Calculated properties

Within DFT-r2SCAN, SrLaIn [Pnma] is found to have an E_hull of 0.0 meV atom⁻¹, a cohesive energy Ec of 3.21 eV per atom, a density of states at the Fermi level of 0.10 per eV per atom, a γ_bare of 0.66 mJ/(mol K²) and a density ρ of 5.40 g/cm3.

Cu3Sb with Ni on 4 of 18 Cu sites and Al on 1 of 6 Sb sites was studied in DFT-r2SCAN, where its volume change on formation from the elements equals -13.3 %, its formation energy equals -0.00484 eV/atom and its energy above competing phases equals 0.12 eV/atom.

Within DFT-r2SCAN, BiZnO3 [R3] is found to have a heat capacity at constant volume (50 K) of 23.5 J/(mol K), a heat capacity at constant volume (100 K) of 53.5 J/(mol K), a heat capacity at constant volume (200 K) of 89.0 J/(mol K), a heat capacity at constant volume (298 K) of 105.0 J/(mol K), a heat capacity at constant volume (600 K) of 119.0 J/(mol K) and a heat capacity at constant volume (1000 K) of 122.5 J/(mol K).

NbNi2Al5 [I4/mmm] was studied in PBEsol+DMFT, where its linear specific heat coefficient γ equals 5.136 mJ/(mol K²).

ammonium aluminium borohydride (NH4Al(BH4)4) [Fddd] was studied in r2SCAN+rVV10, where its phonon entropy Sph(50 K) equals 23 J/(mol K), its phonon entropy Sph(100 K) equals 70 J/(mol K), its phonon entropy Sph(200 K) equals 164 J/(mol K), its phonon entropy Sph(298 K) equals 247 J/(mol K), its phonon entropy Sph(600 K) equals 458 J/(mol K) and its phonon entropy Sph(1000 K) equals 676 J/(mol K).

Within DFT-r2SCAN, Mg2Co5InB2 [P4/mbm] is found to have an E_hull of 76 meV atom⁻¹, a cohesive energy Ec of 4.26 eV per atom, a density of states at the Fermi level of 0.46 per eV per atom, a γ_bare of 10.8 mJ/(mol K²) and a density ρ of 6.92 g/cm3.

Cs5PtSb2 [R-3m] was studied in r2SCAN+rVV10, where its E_hull equals 15 meV atom⁻¹, its cohesive energy Ec equals 2.48 eV per atom, its density of states at the Fermi level equals 0.56 per eV per atom, its γ_bare equals 10.56 mJ/(mol K²), its density ρ equals 5.36 g/cm3 and its formation enthalpy with spin-orbit coupling equals -0.532 eV per atom.

Within DFT-r2SCAN, Ba2PaO4 [Pbam] is found to have an E_hull of 0.0 meV atom⁻¹, a cohesive energy Ec of 6.45 eV per atom, a density of states at the Fermi level of 0.06 per eV per atom, a γ_bare of 0.98 mJ/(mol K²), a density ρ of 7.25 g/cm3 and a formation enthalpy with spin-orbit coupling of -3.347 eV per atom.

PdAgO2 [C2/m] was studied in DFT-PBEsol, where its lowest zone-centre optic mode frequency (negative when imaginary) equals 67.57 1/cm, its isotropically averaged linear thermal expansion coefficient (TEC) at 300 K equals 1.702 ppm/K, its heat-capacity-weighted average of the mode Grüneisen parameters at 300 K equals 0.130, its molar heat capacity at constant pressure and 300 K equals 78.88 J/(mol K) and its S at 298.15 K equals 94.48 J/(mol K).

Within r2SCAN+rVV10, CaCl2-type calcium bromide (CaBr2) [Pnnm] is found to have a heat capacity at constant volume (50 K) of 36.0 J/(mol K), a heat capacity at constant volume (100 K) of 57.3 J/(mol K), a heat capacity at constant volume (200 K) of 69.3 J/(mol K), a heat capacity at constant volume (298 K) of 72.3 J/(mol K), a heat capacity at constant volume (600 K) of 74.1 J/(mol K) and a heat capacity at constant volume (1000 K) of 74.7 J/(mol K). In the lab, CaBr2 (Pnnm) shows a heat capacity of 72.59 J/(mol K) (298 K).

Within r2SCAN+rVV10, a-Ge-S-Te (35 at.% S and 30 at.% Te, balance Ge) (remark: a learned potential made the glass) is found to have a vibrational entropy S_vib at 300 K of 4.58 k_B per atom and a zero-point vibrational energy (ZPVE) of 31.7 meV atom⁻¹.

Within r2SCAN+rVV10, Rb2PtTe2 [Immm] is found to have a heat capacity at constant volume (50 K) of 73.0 J/(mol K), a heat capacity at constant volume (100 K) of 105.5 J/(mol K), a heat capacity at constant volume (200 K) of 119.0 J/(mol K), a heat capacity at constant volume (298 K) of 122.0 J/(mol K), a heat capacity at constant volume (600 K) of 124.0 J/(mol K) and a heat capacity at constant volume (1000 K) of 124.5 J/(mol K).